Computed values

We ran DFT (r2SCAN) on Al3RhSc2 (P63/mmc, hexagonal) and found that its electrons per atom (filled shells, Sc 3d) is 1.8, its band centre from the Fermi level (filled shells, Sc 3d) is -1.77 eV, its electrons per atom (filled shells, Rh 4d) is 8.4, its band centre from the Fermi level (filled shells, Rh 4d) is -2.92 eV, its electrons per atom (filled shells, Al 3p) is 2.5 and its band centre from the Fermi level (filled shells, Al 3p) is -3.19 eV. When Sc3Mn7B2 (R-3m) is calculated with DFT (r2SCAN), the electrons per atom (filled shells, Sc 3d) is 1.9, the band centre from the Fermi level (filled shells, Sc 3d) is -1.57 eV, the electrons per atom (filled shells, Mn 3d) is 5.7, the band centre from the Fermi level (filled shells, Mn 3d) is -2.51 eV, the electrons per atom (filled shells, B 2p) is 2.8 and the band centre from the Fermi level (filled shells, B 2p) is -3.45 eV. When In3PtIr2Mg3 (P-62m, hexagonal) is calculated with DFT (r2SCAN), the electrons per atom (filled shells, In 5p) is 2.5 and the band centre from the Fermi level (filled shells, In 5p) is -3.58 eV. When SnMnAgSe4 (Imma, orthorhombic) is calculated with DFT (r2SCAN), the electrons per atom (filled shells, Sn 5p) is 2.0, the electrons per atom (filled shells, Se 4p) is 4.6 and the band centre from the Fermi level (filled shells, Se 4p) is -3.07 eV. We ran DFT (r2SCAN) on Zn2Mg2BaGe2 (R-3m, rhombohedral) and found that its electrons per atom (filled shells, Ge 4p) is 4.1 and its band centre from the Fermi level (filled shells, Ge 4p) is -2.77 eV. When Ag3CuLa3 (Imm2, orthorhombic) is calculated with DFT (r2SCAN), the electrons per atom (filled shells, La 5d) is 2.3, the band centre from the Fermi level (filled shells, La 5d) is -1.65 eV, the electrons per atom (filled shells, La 4f) is 0.1, the band centre from the Fermi level (filled shells, La 4f) is -1.63 eV, the electrons per atom (filled shells, Cu 3d) is 9.7 and the band centre from the Fermi level (filled shells, Cu 3d) is -2.97 eV. When IrRuLuBa3O9 (P63mc, hexagonal) is calculated with DFT (r2SCAN), the electrons per atom (filled shells, Ru 4d) is 5.6, the band centre from the valence band top (filled shells, Ru 4d) is -4.86 eV, the electrons per atom (filled shells, Ir 5d) is 6.6, the band centre from the valence band top (filled shells, Ir 5d) is -3.86 eV, the electrons per atom (filled shells, O 2p) is 5.0 and the band centre from the valence band top (filled shells, O 2p) is -3.61 eV. When Ga2Cu9La3 (Immm, orthorhombic) is calculated with DFT (r2SCAN), the electrons per atom (filled shells, Ga 4s) is 1.3, the band centre from the Fermi level (filled shells, Ga 4s) is -6.57 eV, the electrons per atom (filled shells, Ga 4p) is 2.6 and the band centre from the Fermi level (filled shells, Ga 4p) is -3.07 eV. When ZnNi4Sr2Ge3 (P-4m2, tetragonal) is calculated with DFT (r2SCAN), the electrons per atom (filled shells, Ge 4p) is 3.4 and the band centre from the Fermi level (filled shells, Ge 4p) is -2.99 eV. When In12Pt7Ba2 (P-6, hexagonal) is calculated with DFT (r2SCAN), the electrons per atom (filled shells, In 5p) is 2.1 and the band centre from the Fermi level (filled shells, In 5p) is -3.64 eV. When WTe3O12 (P2, monoclinic) is calculated with DFT (r2SCAN), the electrons per atom (filled shells, O 2p) is 4.9 and the band centre from the valence band top (filled shells, O 2p) is -2.38 eV. We ran DFT (r2SCAN) on Pt6ScU (P4/mmm, tetragonal) and found that its electrons per atom (filled shells, U 6d) is 3.1, its band centre from the Fermi level (filled shells, U 6d) is -4.21 eV, its electrons per atom (filled shells, U 5f) is 2.8, its band centre from the Fermi level (filled shells, U 5f) is -1.51 eV, its electrons per atom (filled shells, Sc 3d) is 1.8 and its band centre from the Fermi level (filled shells, Sc 3d) is -3.27 eV. When C8H6Cl2O2 (P-1, triclinic) is calculated with r2SCAN+rVV10, the electrons per atom (filled shells, C 2p) is 2.6, the band centre from the valence band top (filled shells, C 2p) is -4.78 eV, the electrons per atom (filled shells, H 1s) is 0.7, the band centre from the valence band top (filled shells, H 1s) is -5.21 eV, the electrons per atom (filled shells, O 2p) is 4.3 and the band centre from the valence band top (filled shells, O 2p) is -3.52 eV. When C16H11ClOSe (P-1, triclinic) is calculated with r2SCAN+rVV10, the electrons per atom (filled shells, Se 4p) is 2.7, the band centre from the valence band top (filled shells, Se 4p) is -4.46 eV, the electrons per atom (filled shells, Cl 3p) is 5.1 and the band centre from the valence band top (filled shells, Cl 3p) is -3.75 eV. We ran DFT (r2SCAN) on MgCs2F4 (I4/mmm, tetragonal) and found that its electrons per atom (filled shells, Cs 5p) is 5.9, its band centre from the valence band top (filled shells, Cs 5p) is -4.75 eV, its electrons per atom (filled shells, F 2p) is 5.8 and its band centre from the valence band top (filled shells, F 2p) is -0.90 eV. We ran DFT (r2SCAN) on NiNb4Ge (P4/mcc, tetragonal) and found that its electrons per atom (filled shells, Nb 4d) is 4.2, its band centre from the Fermi level (filled shells, Nb 4d) is -2.10 eV, its electrons per atom (filled shells, Ni 3d) is 8.7, its band centre from the Fermi level (filled shells, Ni 3d) is -2.84 eV, its electrons per atom (filled shells, Ge 4s) is 1.2 and its band centre from the Fermi level (filled shells, Ge 4s) is -9.64 eV.